Computed values

BeF2 (beryllium fluoride) (I41/a, No. 88) was studied in r2SCAN, harmonic, where its min ω_opt(Γ) (r2SCAN, < 0 if imaginary) equals 35 cm-1, its r2SCAN wavenumber of the highest optical mode at Γ excluding the non-analytical term equals 925 cm-1, its minimum r2SCAN phonon frequency at cell-doubling zone-boundary points (negative if imaginary) equals 39 cm-1, its r2SCAN imaginary soft-mode frequency (most negative value, 0 if none) equals 0 cm-1, its ω_max (r2SCAN) equals 980 cm-1 and its mean phonon wavenumber at the r²SCAN level equals 463 cm-1. Within r2SCAN, harmonic, intermetallic HfZr7 (Immm, No. 71) is found to have a min ω_opt(Γ) (r2SCAN, < 0 if imaginary) of 72 cm-1, a r2SCAN wavenumber of the highest optical mode at Γ excluding the non-analytical term of 170 cm-1, a minimum r2SCAN phonon frequency at cell-doubling zone-boundary points (negative if imaginary) of 42 cm-1, a r2SCAN imaginary soft-mode frequency (most negative value, 0 if none) of 0 cm-1, an ω_max (r2SCAN) of 211 cm-1 and a mean phonon wavenumber at the r²SCAN level of 125 cm-1. CsLaTe2 (cesium lanthanum telluride) (C2/m, No. 12) was studied in r2SCAN+rVV10, harmonic, where its min ω_opt(Γ) (r2SCAN, < 0 if imaginary) equals 21 cm-1, its r2SCAN wavenumber of the highest optical mode at Γ excluding the non-analytical term equals 148 cm-1, its minimum r2SCAN phonon frequency at cell-doubling zone-boundary points (negative if imaginary) equals 12 cm-1, its r2SCAN imaginary soft-mode frequency (most negative value, 0 if none) equals 0 cm-1, its ω_max (r2SCAN) equals 163 cm-1 and its mean phonon wavenumber at the r²SCAN level equals 81 cm-1. Hf3ZrO8 (hafnium zirconium oxide) (I-42m, No. 121) was studied in r2SCAN, harmonic, where its min ω_opt(Γ) (r2SCAN, < 0 if imaginary) equals 55 cm-1, its r2SCAN wavenumber of the highest optical mode at Γ excluding the non-analytical term equals 718 cm-1, its minimum r2SCAN phonon frequency at cell-doubling zone-boundary points (negative if imaginary) equals 28 cm-1, its r2SCAN imaginary soft-mode frequency (most negative value, 0 if none) equals 0 cm-1, its ω_max (r2SCAN) equals 730 cm-1 and its mean phonon wavenumber at the r²SCAN level equals 360 cm-1. TaNbO4 (I41) was studied in r2SCAN, harmonic, where its min ω_opt(Γ) (r2SCAN, < 0 if imaginary) equals 62 cm-1, its r2SCAN wavenumber of the highest optical mode at Γ excluding the non-analytical term equals 777 cm-1, its minimum r2SCAN phonon frequency at cell-doubling zone-boundary points (negative if imaginary) equals 52 cm-1, its r2SCAN imaginary soft-mode frequency (most negative value, 0 if none) equals 0 cm-1, its ω_max (r2SCAN) equals 778 cm-1 and its mean phonon wavenumber at the r²SCAN level equals 362 cm-1. Zn2AlO2N (Cc, No. 9) was studied in r2SCAN, harmonic, where its min ω_opt(Γ) (r2SCAN, < 0 if imaginary) equals 114 cm-1, its r2SCAN wavenumber of the highest optical mode at Γ excluding the non-analytical term equals 776 cm-1, its minimum r2SCAN phonon frequency at cell-doubling zone-boundary points (negative if imaginary) equals 86 cm-1, its r2SCAN imaginary soft-mode frequency (most negative value, 0 if none) equals 0 cm-1, its ω_max (r2SCAN) equals 850 cm-1 and its mean phonon wavenumber at the r²SCAN level equals 393 cm-1. Within r2SCAN+rVV10, harmonic, CTe2 (Cmce) (remark: relaxed again to a volume 10% larger than its try's) is found to have a min ω_opt(Γ) (r2SCAN, < 0 if imaginary) of 30 cm-1, a r2SCAN wavenumber of the highest optical mode at Γ excluding the non-analytical term of 1095 cm-1, a minimum r2SCAN phonon frequency at cell-doubling zone-boundary points (negative if imaginary) of -7 cm-1 and an ω_max (r2SCAN) of 1128 cm-1.